ZrSnS3Se [P3m1, trigonal] was studied in rVV10, where its unit cell volume equals 145.6 Å³, its number of atoms in the cell equals 6 and its volume per atom equals 24.26 Å³.
PdCo3 [P-6m2, hexagonal] was studied in DFT-PBEsol, where its conventional cell volume equals 46.40 Å³ and its number of atoms in the cell equals 4.
Ni2AlAs [Pmc2_1, orthorhombic] was studied in DFT-PBEsol, where its cell volume V (Z = 2) equals 104.2 Å³.
CuGeSiP3 [Cm, monoclinic] was studied in DFT (LDA), where its cell volume V (Z = 2) equals 214.8 Å³.